Computed values

Ca<sub>3</sub>La<sub>4</sub>O<sub>9</sub> (space group R3); r2SCAN; distance to the next valence band: 0.10 eV
LaGeN<sub>2</sub>F (space group Cmcm); r2SCAN (remark: without LO-TO splitting); highest zone-center phonon: 978 cm-1
NiRuP (space group F-43m); r2SCAN; permittivity at 633 nm (ε1): -4.9; permittivity at 633 nm (ε2): 16
Sr6Al7O16F (space group I-42d); r2SCAN; hole mass (in the ab plane): 24 m_e; hole mass (along c): 44 m_e
CaLaCuS<sub>3</sub> (space group Pnma); r2SCAN; volume: 21.2 Å³/atom
IrPtSnSiSb (space group P-3m1); r²SCAN+rVV10; magnetic moment: 0.00 μB/atom
non-crystalline La–O (40 at.% La and 60 at.% O), N at an interstitial site (N<sub>i</sub>); HSE06 (remark: this method missed its lab check; a learned potential made the glass; only 2 of 5 sites gave a value); standard deviation over sites of the vertical level above valence band (charge +1 to 0): 0.41 eV
La<sub>8</sub>RuRh<sub>3</sub> (space group C222); r2SCAN; states at the Fermi level: 0.82 per eV per atom
Tm<sub>3</sub>P<sub>2</sub> (space group P-3m1); r²SCAN+rVV10; exfoliation energy: 135.43 meV/Å²
BaCaAs2 (space group P-6m2); r²SCAN and r²SCAN+rVV10; electronic permittivity: 7.38; ionic permittivity: 5.08; refractive index: 2.72; birefringence: 0.588; reflectance below the gap: 0.213; electronic polarisability: 20.2 Å³ per formula unit
Li<sub>3</sub>MgCd<sub>2</sub>Te<sub>3</sub>Br<sub>3</sub> (space group Pmn2<sub>1</sub>); r2SCAN; density: 4.03 g/cm³; energy above competing phases: 39 meV/atom; cohesive energy: 2.81 eV/atom
Ru<sub>2</sub>O<sub>5</sub> (space group C2/m), T = 600 K; r2SCAN; lattice thermal conductivity (a): 12 W/(m K); lattice thermal conductivity (b): 16 W/(m K); lattice thermal conductivity (c): 16 W/(m K)
Sc<sub>5</sub>Ga<sub>2</sub>Al (space group I4/mcm); r2SCAN; log moment slope with log volume: 1.92; hydrostatic bulk modulus: 72.8 GPa
CdGaPS (space group R3m); r2SCAN; bulk modulus: 72 GPa
UCuSb<sub>2</sub> (space group P4/nmm); LDA; density of states within about 0.2 eV of the Fermi level: 2.186 states/eV per atom; spin polarisation near the Fermi level: 83.22 %; largest spin moment on one atom: 2.084 μB
VRh<sub>2</sub>Pt(100) (space group Ama2), 6.5 Å thick; PBEsol; work function: 5.31 eV
TlInCdGeS4 (space group I222); PET-MAD-S 1.6 (machine-learned potential); volume: 24.8 Å³/atom
Ba<sub>2</sub>B<sub>10</sub>O<sub>17</sub> (space group P-1), electrons in the conduction band; r²SCAN+SOC; highest power factor over relaxation time (300 K): 2.2 ×10¹⁰ W/(m K² s)
Fe<sub>2</sub>Si(10-10) (space group P-3m1), FeSi termination above 2 Fe; r2SCAN; tensile surface stress averaged over directions: 1.8 N/m
Al<sub>6</sub>AsN<sub>5</sub> (space group P31m); PBEsol; static dielectric constant: 11.5
CsK2Pd4Sn2 (space group Fmm2); r²SCAN+rVV10 (remark: the magnetic order is undecided); magnetic moment: 0.07 μB/atom
Hf<sub>2</sub>Co<sub>2</sub>SnSb (space group I-42d); r2SCAN (remark: the magnetic order is undecided); largest atomic moment: 0.49 μB; magnetisation: 0.00 T; size of the spin polarisation at Fermi level: 0.00 %; lead of parallel spins over the best other order: -4 meV per magnetic atom
Sc<sub>2</sub>FeRh<sub>5</sub> (space group Pbam); r2SCAN; mean Bader charge (Sc): 1.59 e; mean Bader charge (Fe): 0.55 e; mean Bader charge (Rh): -0.74 e
Rb<sub>2</sub>NaCu<sub>2</sub>F<sub>7</sub> (space group I4/mmm); HSE06; sizes of the largest moments within atomic spheres (Cu): 0.83 μB